Calculated properties

Task: estimate the DFT (LDA) result for GeSiO4 [P2/c].
Answer: unit cell volume 99.01 Å³ and number of formula units Z 2

Task: estimate the rSCAN result for As3Ga4Sb [P-43m].
Answer: unit cell volume 194.4 Å³, number of formula units Z 1 and volume per atom 24.30 Å³